DFT results

r2SCAN+rVV10 run on K3SbS4 [I-43m] finished: cell volume V = 447.8 Å³, number of formula units Z = 2
PBEsol run on Zr5VN6 [C2/m] finished: cell volume V = 273.3 Å³, number of atoms in the cell = 24
r2SCAN+D4 run on BiHSe2O6 [Cmc2_1] finished: cell volume V = 667.6 Å³, number of formula units Z = 4
r²SCAN run on MnPtCo2 [Pmmm] (remark: not the ground state; doubtful: it relaxed to a cell whose proportions differ from the given one's by over 8%) finished: cell volume V (4 atoms) = 52.44 Å³
PET-OMat-S+D3(BJ) (machine-learned potential) run on BeCd5S5Se [Cm] finished: cell volume V = 564.4 Å³, number of formula units Z = 2, volume per atom = 23.52 Å³
BLYP run on LaSbS2Br2 [P2_1/c] (remark: it relaxed far from the starting structure) finished: cell volume V (Z = 8) = 1905 Å³, volume per atom = 39.68 Å³
TM run on InHf2C [R3m] finished: cell volume V (hexagonal axes, 12 atoms) = 207.0 Å³
r²SCAN run on CoSr3C3P2N [Pm] finished: cell volume V (Z = 2) = 419.6 Å³, volume per atom = 20.98 Å³